First-principles data

We ran HSE06 on AgTeO4 (Cccm) and found that its largest magnitude of the magnetisation integrated over one Ag-centred atomic sphere is 0.48 μ_B.